DFT (r2SCAN) gives MgRhIr2 [Imm2] an absorption of a small sphere in water (400 to 700 nm) of 9.7 μm²/μm³ and an absorption of a small sphere in water (700 to 1350 nm) of 3.1 μm²/μm³.
DFT (r2SCAN) predicts that MgCuBi [P63mc] has a colour CIELAB (L*) of 83, a colour CIELAB (a*) of -6, a colour CIELAB (b*) of 0.00 and a colour CIELAB (C*) of 6.